Simulation summary

cubic AlCoLiV in F-43m, cubic by DFT-HSE06 => unit-cell edge length a 5.689 Å, density 5.189 g/cc, mean nearest-neighbor separation 2.463 Å, average distance from V to its 8 nearest neighbors 2.463 Å
TiPd7 in I4/mmm by DFT-PBEsol => minimum optical phonon frequency ω_min at the Γ point (imaginary modes negative) 109.7 cm-1